Calculated properties

Formula, Symmetry, Theory, Field gradient Vzz (W) [×10²¹ V/m²], Field gradient Vzz (Te) [×10²¹ V/m²], Field gradient Vzz (O) [×10²¹ V/m²], Field gradient's asymmetry (O), Quadrupole coupling size (O) [MHz], Highest NQR line (O) [MHz]
WTeO6, No. 225, r2SCAN, 0.00, 0.00, 12.6, 0.00, 7.78, 2.33